Computed values

LaMg6Ag in R-3m | DFT-r2SCAN | imaginary dielectric function ε2 (interband only) at 0.5 eV: 51 | imaginary dielectric function ε2 (interband only) at 0.75 eV: 50 | imaginary dielectric function ε2 (interband only) at 1 eV: 43 | imaginary dielectric function ε2 (interband only) at 1.25 eV: 36 | imaginary dielectric function ε2 (interband only) at 1.5 eV: 42 | imaginary dielectric function ε2 (interband only) at 2 eV: 25
La2IrIn in P4/mmm | DFT-r2SCAN | imaginary dielectric function ε2 (interband only) at 0.5 eV: 55 | imaginary dielectric function ε2 (interband only) at 0.75 eV: 43 | imaginary dielectric function ε2 (interband only) at 1 eV: 42 | imaginary dielectric function ε2 (interband only) at 1.25 eV: 33 | imaginary dielectric function ε2 (interband only) at 1.5 eV: 27 | imaginary dielectric function ε2 (interband only) at 2 eV: 14
Ti2MnPt in P4/mmm | DFT-r2SCAN | imaginary dielectric function ε2 (interband only) at 3 eV: 13 | imaginary dielectric function ε2 (interband only) at 5 eV: 12
Hf2ZnN in P6_3/mmc | DFT-r2SCAN | imaginary dielectric function ε2 (interband only) at 3 eV: 13 | imaginary dielectric function ε2 (interband only) at 5 eV: 4.7
BaRh3GeB in Cmcm | DFT-r2SCAN | imaginary dielectric function ε2 (interband only) at 0.5 eV: 42 | imaginary dielectric function ε2 (interband only) at 0.75 eV: 29 | imaginary dielectric function ε2 (interband only) at 1 eV: 22 | imaginary dielectric function ε2 (interband only) at 1.25 eV: 23 | imaginary dielectric function ε2 (interband only) at 1.5 eV: 24 | imaginary dielectric function ε2 (interband only) at 2 eV: 18
Sc4CuAu2Zn in R-3m | DFT-r2SCAN | imaginary dielectric function ε2 (interband only) at 3 eV: 8.7 | imaginary dielectric function ε2 (interband only) at 5 eV: 7.8
Y5CuTe4 in I4/m | r2SCAN+rVV10 | imaginary dielectric function ε2 (interband only) at 0.5 eV: 39 | imaginary dielectric function ε2 (interband only) at 0.75 eV: 31 | imaginary dielectric function ε2 (interband only) at 1 eV: 23 | imaginary dielectric function ε2 (interband only) at 1.25 eV: 15 | imaginary dielectric function ε2 (interband only) at 1.5 eV: 8.3 | imaginary dielectric function ε2 (interband only) at 2 eV: 7.2
La3IrAu in Cmcm | DFT-r2SCAN | imaginary dielectric function ε2 (interband only) at 0.5 eV: 72 | imaginary dielectric function ε2 (interband only) at 0.75 eV: 54 | imaginary dielectric function ε2 (interband only) at 1 eV: 39 | imaginary dielectric function ε2 (interband only) at 1.25 eV: 29 | imaginary dielectric function ε2 (interband only) at 1.5 eV: 25 | imaginary dielectric function ε2 (interband only) at 2 eV: 13
CaYRu2Si4 in Pm | DFT-r2SCAN | imaginary dielectric function ε2 (interband only) at 0.5 eV: 46 | imaginary dielectric function ε2 (interband only) at 0.75 eV: 26 | imaginary dielectric function ε2 (interband only) at 1 eV: 21 | imaginary dielectric function ε2 (interband only) at 1.25 eV: 16 | imaginary dielectric function ε2 (interband only) at 1.5 eV: 15 | imaginary dielectric function ε2 (interband only) at 2 eV: 12
SrPd3Pt2 in P6/mmm | DFT-r2SCAN | imaginary dielectric function ε2 (interband only) at 0.5 eV: 64 | imaginary dielectric function ε2 (interband only) at 0.75 eV: 49 | imaginary dielectric function ε2 (interband only) at 1 eV: 37 | imaginary dielectric function ε2 (interband only) at 1.25 eV: 32 | imaginary dielectric function ε2 (interband only) at 1.5 eV: 30 | imaginary dielectric function ε2 (interband only) at 2 eV: 19
ZrTa2Nb6 in C2/m | DFT-r2SCAN | imaginary dielectric function ε2 (interband only) at 3 eV: 18 | imaginary dielectric function ε2 (interband only) at 5 eV: 20
Ca2Ir2Zn3Ga in Cm | DFT-r2SCAN | imaginary dielectric function ε2 (interband only) at 3 eV: 8.7 | imaginary dielectric function ε2 (interband only) at 5 eV: 4.0
Mg7Al3 in C2/m | DFT-r2SCAN | imaginary dielectric function ε2 (interband only) at 0.5 eV: 124 | imaginary dielectric function ε2 (interband only) at 0.75 eV: 83 | imaginary dielectric function ε2 (interband only) at 1 eV: 65 | imaginary dielectric function ε2 (interband only) at 1.25 eV: 52 | imaginary dielectric function ε2 (interband only) at 1.5 eV: 41 | imaginary dielectric function ε2 (interband only) at 2 eV: 19
SrCaGaSn in Amm2 | DFT-r2SCAN | imaginary dielectric function ε2 (interband only) at 0.5 eV: 4.5 | imaginary dielectric function ε2 (interband only) at 0.75 eV: 6.9 | imaginary dielectric function ε2 (interband only) at 1 eV: 6.5 | imaginary dielectric function ε2 (interband only) at 1.25 eV: 12 | imaginary dielectric function ε2 (interband only) at 1.5 eV: 16 | imaginary dielectric function ε2 (interband only) at 2 eV: 18
Y4Bi2SbSe in P2/m | r2SCAN+rVV10 | imaginary dielectric function ε2 (interband only) at 3 eV: 11 | imaginary dielectric function ε2 (interband only) at 5 eV: 9.7
ZrIrPdGa in F-43m | DFT-r2SCAN | imaginary dielectric function ε2 (interband only) at 3 eV: 15 | imaginary dielectric function ε2 (interband only) at 5 eV: 16